Simulation summary

According to r2SCAN meta-GGA, wurtzite-kesterite Ag₂S₄SiZn has a mean static permittivity of 8.6, a mean polar phonon of 35 meV and a mean phonon of 27 meV.